| Formula | Theory | Remark | Result |
|---|---|---|---|
| GaN(0001) contacted by Ni₃Ge | r²SCAN with HSE06 band edges | this method failed its lab check | electron Schottky barrier 1.38 eV; hole Schottky barrier 1.77 eV |
| P63/mmc Tm(0001) on P42/mnm MgF2(100) | r²SCAN+rVV10 with HSE06 band edges | this method failed a lab check: a barrier's change between two metals on one substrate; 4f levels left out | electron Schottky barrier 2.02 eV; hole Schottky barrier 7.61 eV |
| film of CrSb(101̄0) [P6₃/mmc] on Si₃Ge(210) [P4̄m2] [diamond structure (310)] | r²SCAN+rVV10 with HSE06 band edges | this method failed a lab check: a barrier's change between two metals on one substrate | electron Schottky barrier 0.50 eV; hole Schottky barrier 0.33 eV |
| InP(110) contacted by Ni₂Si | r²SCAN with HSE06 band edges | this method failed a lab check: a barrier's change between two contacts on one III–V crystal; this method failed a lab check: a barrier's change between two nitrides or other such compounds on Si or Ge | electron Schottky barrier 0.210 eV; hole Schottky barrier 1.13 eV |
| film of Zr(0001) [P6₃/mmc] on ZnSe(110) [F4̄3m] | r²SCAN+rVV10 with HSE06 band edges | this method failed a lab check: a barrier's change between two metals on one substrate | electron Schottky barrier 0.212 eV; hole Schottky barrier 2.13 eV |
| Si(001) contacted by MgAg | r²SCAN with HSE06 band edges | this method failed its lab check | electron Schottky barrier 0.39 eV; hole Schottky barrier 0.73 eV |
| Ir(001) on lithiophosphate-type Li₃PO₄(110) | r²SCAN+rVV10 with HSE06 band edges | - | electron Schottky barrier 4.86 eV |
| O-terminated diamond(111) contacted by Nb₂AlC | r²SCAN with HSE06 band edges | this method failed its lab check | electron Schottky barrier 3.81 eV; hole Schottky barrier 1.49 eV |